Compound, Symmetry, Theory, Result
SrSc₂ZrO₆, "P3̄m1, #164", r²SCAN, lowest optical phonon at the zone centre (negative if imaginary) 67.92 cm⁻¹; mean linear thermal expansion coefficient at 300 K 8.134 10⁻⁶/K; heat capacity at constant pressure at 300 K 198.4 J/(mol K); entropy at 298.15 K 205.8 J/(mol K)
AgZr₂Al, "P4/mmm, #123", PET-OMAD-S (machine-learned potential), lowest optical phonon at the zone centre (negative if imaginary) 103.9 cm⁻¹; mean linear thermal expansion coefficient at 300 K 7.458 10⁻⁶/K; mean Grüneisen parameter at 300 K 1.096; heat capacity at constant pressure at 300 K 94.48 J/(mol K); entropy at 298.15 K 135.84 J/(mol K)